Calculated properties

formula & symmetry & method & result \\
\hline
Ta$_{4}$WSi$_{3}$ & No. 140 & r²SCAN, harmonic & upper-to-lower edge frequency ratio of the lowest phonon band gap (r2SCAN, 1 if no gap) 1.54; vibrational zero-point energy at the r²SCAN level 42.0 meV per atom; r²SCAN-calculated S$_{vib}$ at 298 K 231.2 J/(mol K) \\
Cs$_{2}$KPa$_{3}$S$_{8}$ & No. 8 & r²SCAN+rVV10 & ΔE$_{hull}$ 115 meV per atom; cohesive energy 5.14 eV/atom; N(E$_{F}$) 0.32 per eV per atom; unenhanced Sommerfeld coefficient γ 10.5 mJ/(mol K²); D$_{calc}$ 4.36 g/cm3; formation enthalpy with spin-orbit coupling -1.746 eV/atom \\